Calculated properties

Calculations on Rb2K2P3 [Cmcm] with r²SCAN+rVV10 yield a principal component of the electric field gradient at the rubidium site of -2.43 ×10²¹ V/m², an electric field gradient asymmetry η at the rubidium nucleus of 0.06, an unsigned quadrupole coupling constant (QCC) of Rb of 7.85 MHz and a highest nuclear quadrupole resonance frequency of rubidium of 3.93 MHz. Calculations on hexagonal MoP(0001) grown on hexagonal Zr5Al3C(0001) with r²SCAN+rVV10 yield an ideal work of separation (W_sep) of 4.59 J m-2, a shortest distance across the interface of 2.64 Å and a contact potential across the interface of 0.04 eV. With r²SCAN+rVV10, we obtain for TaS3 [P21/m] an E_exfol of 27.5 meV/Å^2. Calculations on SrNi2As2 [P4/nmm] with r²SCAN yield an Im ε_inter at ħω = 3 eV of 6.1 and an Im ε_inter at ħω = 5 eV of 7.5. Calculations on a vacant Mg site in magnesium imide (MgNH) [P6/m, no. 175] (Wyckoff 6j, x = 0.07, y = 0.43, z = 0, at equilibrium with the decomposition phases) with r²SCAN with HSE06 band edges yield an E_f(q = +2, E_F = E_VBM) of 0.69 eV, an E_f(q = +1, E_F = E_VBM) of 1.89 eV, an E_f(q = -1, E_F = E_VBM) of 6.43 eV and an E_f(q = -2, E_F = E_VBM) of 8.41 eV. With r²SCAN, we obtain for Ca2Rh3AlSi4 [P-4m2] an average Bader volume of Ca of 12.8 Å3, an average Bader volume of Rh of 22.4 Å3, an average Bader volume of Al of 7.3 Å3 and an average Bader volume of Si of 17.3 Å3. With r²SCAN, we obtain for Ga7 Sn1 Sr2 [P-4m2, no. 115] a shear modulus of elasticity of 19.4 GPa, a modulus of elasticity of 52.0 GPa, a Poisson ratio (ν) of 0.34, a theoretical density of 5.82 g/cm3, a bulk modulus of elasticity of 54.7 GPa and a universal anisotropy factor A_U of 12. Calculations on C1 Si5 [I-4m2, no. 119] (+1.5% biaxial strain parallel to (001)) with OFR2 yield an average DOS within approximately ±0.2 eV of the Fermi level of 0.035 states/eV per atom, a strain energy of 4.423 meV/atom and a mean in-plane stress σ_∥ (positive = tensile) of 3.008 GPa. Calculations on yavapaiite-type BaSn(PO4)2 with DD-r²SCANH with spin-orbit coupling yield an offset of the lowest direct gap above the band gap computed with DD-r²SCANH of 0.19 eV. Calculations on As2 O8 Sr1 Zr1 [C2/m, no. 12] (at 8 gigapascals) with WC yield a calculated lowest direct band-gap energy E_dir of 3.504 eV. Calculations on S1 Se1 Ti1 [I212121, no. 24] (uniaxial strain ∥ [010]: +1%) with WC yield a m_e* of 1.35 m₀. With r²SCAN, we obtain for Ag2 S4 Si1 Zn1 [Fmm2, no. 42] (remark: doubtful) a hole effective mass (harmonic mean over directions) of 1.094 m₀.